1. C in 400 nm of Ga19In17N36, doped to 1e17 cm⁻³: VASP (PBE+U) level above the valence edge 0.7989 eV, open-circuit voltage 1.29 V, solar efficiency 11.1 %